First-principles data

| formula | theory | remark | electron barrier [eV] | hole barrier [eV] |
|---|---|---|---|---|
| hexagonal NbN (101̄0) contact to γ-Li₃PO₄ (101) | r2SCAN+rVV10 with HSE06 band edges | this method failed a lab check: a barrier's change between two metals on one substrate | 4.81 | 3.15 |